tetragonal lanthanum bismuthide in No. 123 was studied in r2SCAN meta-GGA, where its cell volume equals 64.85 Å³ and its number of atoms in the cell equals 2. CaPdBr6 in R-3 was studied in RPBE, where its unit cell volume (hexagonal axes) equals 744.6 Å³ and its number of atoms in the cell equals 24.